Within r²SCAN+rVV10 with HSE06 band edges, I on Te's site in rock-salt BaTe (Fm-3m) is found to have a transition level above valence band (+1/0) of 2.26 eV and a transition level below conduction band (+1/0) of 0.04 eV.
The O_{Sb} defect in Sr₂ZnSbP (P2₁/m) was studied in DFT-HSE06 (remark: further charges may be stable), where its transition level above valence band (+1/-1) equals 0.44 eV and its transition level below conduction band (+1/-1) equals 0.56 eV.
Zr on Sc's site in CuScSb2S5 (Cmc21) was studied in r²SCAN+rVV10 with HSE06 band edges, where its transition level above valence band (+1/0) equals 1.56 eV and its transition level below conduction band (+1/0) equals 0.02 eV.
The Oᵢ defect in barium tetratitanate (Pmmn) was studied in DD-RSH-CAM (remark: further charges may be stable), where its transition level above valence band (0/-2) equals 3.22 eV and its transition level below conduction band (0/-2) equals 2.46 eV.
The Ni_{Mg} defect in Ag₂MgSiSe₃S (Cm) was studied in DFT-HSE06, where its transition level above valence band (0/-1) equals 1.17 eV and its transition level below conduction band (0/-1) equals 0.73 eV.
The V_{O} defect in barium metaniobate (Pbam) (Wyckoff site 4g, x = 0.09, y = 0.35, z = 0) was studied in DD-RSH-CAM (remark: further charges may be stable), where its transition level above valence band (+2/+1) equals 4.33 eV and its transition level below conduction band (+2/+1) equals 0.80 eV.
The Hᵢ defect in strontium magnesium germanide SrMgGe (Pnma) was studied in DFT-HSE06, where its transition level above valence band (0/-1) equals 0.00 eV and its transition level below conduction band (0/-1) equals 0.39 eV.
The Hᵢ defect in ordered Mg₀.₅Zn₀.₅S (P4̄m2) was studied in DFT-HSE06, where its transition level above valence band (+1/-1) equals 2.41 eV and its transition level below conduction band (+1/-1) equals 1.40 eV.
Within DFT-r2SCAN, the Oᵢ defect in melt-quenched amorphous LaAlO₃ (mean across sites) (remark: the same calculation in HSE06 failed its lab check; a learned potential made the glass) is found to have a transition level above valence band (+1/0) of 0.22 eV, a transition level above valence band (0/-1) of 1.39 eV, a transition level above valence band (-1/-2) of 0.81 eV and a transition level above valence band (0/-2) of 1.10 eV.
Te on As's site in Ba3As14 (P21/c) (site 4e at 0.39 0.56 0.82) was studied in r²SCAN+rVV10 with HSE06 band edges, where its transition level above valence band (+1/0) equals 1.12 eV, its transition level below conduction band (+1/0) equals 0.64 eV, its transition level above valence band (0/-1) equals 1.30 eV and its transition level below conduction band (0/-1) equals 0.46 eV.
Sc_{Hf}-Sc_{Hf} in hafnium oxide (Pca2₁) was studied in PBE0 (remark: the host may rearrange around Sc_Hf–Sc_Hf(+1)), where its transition level above valence band (+1/0) equals 0.91 eV.
Within r²SCAN+rVV10 with HSE06 band edges, the Hᵢ defect in Ba₃Sb₂S₇ (C2/c) is found to have a transition level above valence band (+1/-1) of 1.23 eV and a transition level below conduction band (+1/-1) of 1.55 eV.
The Hᵢ defect in magnesium zinc telluride Mg₂ZnTe₃ (Cc) was studied in r²SCAN+rVV10 with HSE06 band edges, where its transition level above valence band (+1/-1) equals 1.19 eV and its transition level below conduction band (+1/-1) equals 1.74 eV.
Within DFT-HSE06, the Oᵢ defect in LiNbO3-type magnesium metastannate is found to have a transition level above valence band (+2/+1) of 0.97 eV, a transition level below conduction band (+2/+1) of 3.17 eV, a transition level above valence band (+1/0) of 1.19 eV, a transition level below conduction band (+1/0) of 2.96 eV, a transition level above valence band (0/-2) of 3.51 eV and a transition level below conduction band (0/-2) of 0.63 eV.
The N_{O} defect in gold(III) oxide (Fdd2) (Wyckoff 16b, (x, y, z) = (0.02, 0.33, 0.13)) was studied in DFT-HSE06, where its transition level above valence band (0/-1) equals 1.99 eV and its transition level below conduction band (0/-1) equals 0.52 eV.
Mg_{Si}-B_{Si} in low quartz (silica) was studied in DFT-r2SCAN (remark: B_Si–Mg_Si(-3) may not be converged), where its transition level above valence band (-2/-3) equals 4.49 eV.
Within DFT-HSE06, the C_{O} defect in Nb₂O₂(SO₄)₃ (Pna2₁) (4a (0.21, 0.47, 0.04)) is found to have a transition level above valence band (+2/+1) of 1.83 eV, a transition level below conduction band (+2/+1) of 2.92 eV, a transition level above valence band (+1/0) of 3.36 eV, a transition level below conduction band (+1/0) of 1.39 eV, a transition level above valence band (0/-1) of 4.04 eV and a transition level below conduction band (0/-1) of 0.71 eV.
The Al_{Zn} defect in ordered Mg₀.₁₂₅Zn₀.₈₇₅O (P3m1) (Wyck. 3d, x/a = 0.83, y/b = 0.17, z/c = 0.5) was studied in DD-RSH-CAM, where its transition level above valence band (+1/0) equals 4.33 eV and its transition level below conduction band (+1/0) equals 0.04 eV.
Within r²SCAN+rVV10 with HSE06 band edges, the F_{O} defect in NaBr·2H₂O (P2₁/c) (on the 4e position, fractional coordinates 0.22, 0.01, 0.72) is found to have a transition level above valence band (+1/-1) of 2.66 eV and a transition level below conduction band (+1/-1) of 3.08 eV.
Zr_{Al}-C_{O} in α-alumina (R3̄c) was studied in DFT-r2SCAN (remark: C_O–Zr_Al(+5) may not be converged; C_O–Zr_Al(+4) may not be converged; the host may rearrange around C_O–Zr_Al(+4); the host may rearrange around C_O–Zr_Al(+5)), where its transition level above valence band (+5/+4) equals 0.19 eV.
Within r²SCAN with HSE06 band edges, the Si_{Al} defect in ordered In₀.₅Al₀.₅N (Pna2₁) is found to have a transition level above valence band (+1/0) of 2.75 eV and a transition level below conduction band (+1/0) of 0.03 eV.
The Sb_{Pd} defect in LaPdSbO₆ (P312) was studied in r²SCAN with HSE06 band edges (remark: further charges may be stable), where its transition level above valence band (+1/0) equals 2.52 eV and its transition level below conduction band (+1/0) equals 1.03 eV.
Within DFT-HSE06, Fe on Li's site in Li4SeO5 (C2/c) (site 8f at 0.2 0.34 0.15) is found to have a transition level above valence band (+2/+1) of 1.69 eV, a transition level below conduction band (+2/+1) of 3.12 eV, a transition level above valence band (+1/0) of 3.76 eV, a transition level below conduction band (+1/0) of 1.04 eV, a transition level above valence band (0/-1) of 3.86 eV and a transition level below conduction band (0/-1) of 0.94 eV.
The Cr_{Ta} defect in barium lanthanum tantalum oxide Ba₂LaTaO₆ (C2/m) was studied in DFT-HSE06, where its transition level above valence band (+1/0) equals 0.77 eV, its transition level below conduction band (+1/0) equals 4.32 eV, its transition level above valence band (0/-1) equals 1.48 eV, its transition level below conduction band (0/-1) equals 3.62 eV, its transition level above valence band (-1/-2) equals 2.30 eV and its transition level below conduction band (-1/-2) equals 2.79 eV.
Pt vacancy in PtP2O6 (Pmna) was studied in r²SCAN with HSE06 band edges (remark: further charges may be stable), where its transition level above valence band (-1/-2) equals 1.92 eV and its transition level below conduction band (-1/-2) equals 2.47 eV.
Cl on S's site next to interstitial H in 2H-WS2 (P63/mmc) was studied in DFT-r2SCAN, where its transition level above valence band (+2/0) equals 0.20 eV and its transition level above valence band (0/-1) equals 1.02 eV.
Within r²SCAN with HSE06 band edges, interstitial N in YWN3 (C2/c) (remark: further charges may be stable) is found to have a transition level above valence band (-1/-3) of 2.91 eV and a transition level below conduction band (-1/-3) of 0.47 eV.
Within r²SCAN with HSE06 band edges, the C_{N} defect in calcium zinc nitride Ca₂ZnN₂ (I4/mmm) is found to have a transition level above valence band (+1/0) of 0.52 eV, a transition level below conduction band (+1/0) of 1.13 eV, a transition level above valence band (0/-1) of 1.00 eV and a transition level below conduction band (0/-1) of 0.65 eV.
Within r²SCAN+rVV10 with HSE06 band edges, the C_{O} defect in Bi₆TeO₁₂ (R3̄) (18f site at (0.04, 0.17, 0.88)) (remark: further charges may be stable) is found to have a transition level above valence band (+2/+1) of 1.97 eV, a transition level below conduction band (+2/+1) of 1.55 eV, a transition level above valence band (+1/-2) of 2.00 eV and a transition level below conduction band (+1/-2) of 1.52 eV.
A vacancy of Ge next to interstitial H in zinc-blende SiGe (F-43m) (an ordered alloy) was studied in DFT-HSE06 (remark: v_Ge–H_i(+1) can rearrange into a lower defect; v_Ge–H_i(0) can rearrange into a lower defect; at or just beyond a band edge in HSE06), where its transition level above valence band (+1/0) equals -0.02 eV and its transition level below conduction band (+1/0) equals 1.11 eV.
Within r²SCAN with HSE06 band edges, the N_{Se} defect in chalcopyrite CuBSe₂ is found to have a transition level above valence band (0/-1) of 0.07 eV and a transition level below conduction band (0/-1) of 2.33 eV.
Within DFT-HSE06, the F_{S} defect in P₂S₇ (P2₁/c) (on the 4e position, fractional coordinates 0.45, 0.1, 0.62) is found to have a transition level above valence band (+1/-1) of 1.76 eV and a transition level below conduction band (+1/-1) of 1.21 eV.